At the DFT (r2SCAN) level, Tl4V2O7 [P-3m1] shows a cell volume of 237.6 Å³ and a number of atoms in the cell of 13.

At the DFT-PBE level, Rb5GaSe4 [P2_1/m, No. 11] shows a cell volume (Z = 2) of 788.0 Å³ and a volume per atom of 39.40 Å³.